| Formula | Space group | Theory | Result |
|---|---|---|---|
| CaHSiZn | P4/nmm | r2SCAN | current spin polarization P (majority minus minority) 0.00 %; smallest principal plasma frequency 3.20 eV; ħω_p (largest principal component) 5.37 eV; ρ × λ 15.9 10⁻¹⁶ Ω m²; (ρλ)_min (best transport axis) 12.5 10⁻¹⁶ Ω m²; resistivity × electron MFP, worst axis 34.5 10⁻¹⁶ Ω m² |
| Ag₂Au₃Cu | P4/mmm | r2SCAN | current spin polarization P (majority minus minority) 0.00 %; smallest principal plasma frequency 7.83 eV; ħω_p (largest principal component) 8.60 eV; ρ × λ 9.2 10⁻¹⁶ Ω m²; (ρλ)_min (best transport axis) 8.6 10⁻¹⁶ Ω m²; resistivity × electron MFP, worst axis 11.0 10⁻¹⁶ Ω m² |
| NbS₄Ti | P6₃/mmc | r²SCAN+rVV10 | current spin polarization P (majority minus minority) 0.00 %; v_F (rms) 2.07 10⁵ m/s; smallest principal plasma frequency 0.07 eV; ρ × λ 290.8 10⁻¹⁶ Ω m²; (ρλ)_min (best transport axis) 197.4 10⁻¹⁶ Ω m²; intraband plasma frequency for a-axis polarisation 0.87 eV |